According to r2SCAN, Mn2Cr3V in Cm, No. 8 has a ΔH_f of 0.0 eV atom⁻¹. At the r²SCAN+rVV10 level, TiRbCsSe2S in C2/m, No. 12 shows a ΔH_f of -1.5 eV atom⁻¹.